Crystal  Space group  Theory  Density of electronic states at εF [per eV per atom]
Al₅Au₃Ca₂  Cmc2₁, No. 36  r²SCAN  0.35
CaAgGe2  Pnma  r²SCAN  0.25
Mg₃Si₂  C2/c, No. 15  r²SCAN  0.22
FeZrHf₂  Cmcm, No. 63  r²SCAN  0.94
HfIn₂S₃  P2₁/m, No. 11  r²SCAN+rVV10  0.019
La2Pd5Si3  Cmc21  r²SCAN  0.58
AlNi₂Sc₂  C2/c, No. 15  r²SCAN  0.67
Au₂Ba  I4₁/amd, No. 141  r²SCAN  0.38
Rh₂ZrCa  P4/mmm, No. 123  r²SCAN  0.38
MoW₆V₅  Immm, No. 71  r²SCAN  0.57
CuPtRhZr  Pmmm, No. 47  r²SCAN  0.18
AlBaGe  P6̄m2, No. 187  r²SCAN  0.46
Zn₂Co₃Ta₂  R3̄m, No. 166  r²SCAN  0.36
FeMn₂O₄  C2/m, No. 12  r²SCAN+U  0.30
ZnPt₂Mg₂Si  Ibam, No. 72  r²SCAN  0.34
AgRh₄Y  F4̄3m, No. 216  r²SCAN  1.09
Cr₃Zn₃O₈  R3̄m, No. 166  r²SCAN+U  0.28
CuAu14Ga  Amm2  r²SCAN  0.30
Pd9AuSn2  P4/mmm  r²SCAN  0.73
CuPt₆Co₅  Cmmm, No. 65  r²SCAN  0.67
Y₄SbTe₇  P4̄m2, No. 115  r²SCAN+rVV10  0.14
SnHg₃H₄  P1̄, No. 2  r²SCAN  0.13
MnScP  P6̄2m, No. 189  r²SCAN  0.32
Ba2Pd3Sn  R-3m  r²SCAN  0.72